| Formula | Symmetry | Case | Method | Remark | Result |
|---|---|---|---|---|---|
| Y<sub>2</sub>Sc<sub>2</sub>GaN<sub>5</sub> | No. 160 | - | revTPSS | - | theoretical widest gap near the Fermi level 0.355 eV; theoretical gap between filled and empty levels 0.355 eV |
| Y2SnAs | Cmcm | - | r2SCAN+rVV10 | - | reflectance (450 nm) 41 %; reflectance (550 nm) 40 %; reflectance (633 nm) 37 %; reflectance (650 nm) 37 % |
| disilicon dinitride oxide | No. 36 | vacancy–fluorine complex (Vac<sub>Si</sub>–F<sub>O</sub>) | PBE0 | the host may rearrange around F_O–v_Si(0); v_Si can rearrange into a lower defect | binding energy (positive if they attract) (F_O(+1) + v_Si(-1) → F_O–v_Si(0)) 3.87 eV |
| amorphous Hf0.9Sr0.1O1.9 on monolayer MoS2 | - | - | dielectric-dependent PBE0 | a learned potential made the glass; this method failed its lab check | theoretical insulator gap 6.129 eV |
| PtNi5 | P4/mmm | (110) surface, 10.9 Å film | MEAM (force field) | - | surface energy 1.88 J/m2 |
| Li2RbPSe4 | I-42m, tetragonal | - | DFT-HSE06 | - | theoretical least direct gap 2.43 eV; theoretical band gap with spin-orbit coupling 2.37 eV |
| La2RhBr2 | P-3m1 | - | r2SCAN+D4 | - | theoretical band gap 0.00 eV |
| PdCu<sub>4</sub>Ni<sub>2</sub> | No. 2 | - | DFT (LDA) | - | theoretical band gap 0.00 eV |